{"compound": "AgPu4O12", "space_group": "P-1", "method": "r2SCAN+U", "main component Vzz of the EFG tensor at Ag [×10²¹ V/m²]": 1.03, "asymmetry parameter of the electric field gradient at Ag": 0.51}
{"compound": "Sr2ZnP2", "space_group": "Ibam", "system": "P vacancy", "method": "DD-RSH-CAM", "remark": "further charges may be stable", "(2+/1+) level relative to the valence band maximum [eV]": 0.34, "(2+/1+) level's depth below the conduction band minimum [eV]": 1.27}
{"compound": "Ba2Sr2BiSbO", "space_group": "I4mm", "method": "r2SCAN and r2SCAN+rVV10", "ε_inf": 8.04, "ionic permittivity": 14.5, "optical refractive index": 2.84, "Δn": 0.221, "electronic zero-frequency reflectivity R(0)": 0.229, "clamped-ion polarisability [Å³ per formula unit]": 38.9}
{"compound": "La2Au6Tl", "space_group": "P-3m1", "system": "on the lattice of La2Au6Al", "method": "r2SCAN", "bulk elastic modulus [GPa]": 122}
{"compound": "RbCeMnO4", "space_group": "Imma", "method": "r2SCAN+U", "computed E_gap [eV]": 0.95}
{"compound": "Li3LuAs2", "space_group": "P-3m1", "method": "PBEsol", "lowest ω_opt(Γ) (< 0 if imaginary) [cm^-1]": 111.7}
{"compound": "Ca3CuAu", "space_group": "C2/m", "method": "r2SCAN", "Fermi-level DOS including spin-orbit effects [per eV per atom]": 0.66}
{"compound": "Bi3SeCl7", "space_group": "P3m1", "method": "r2SCAN+rVV10", "computed E_gap [eV]": 2.73}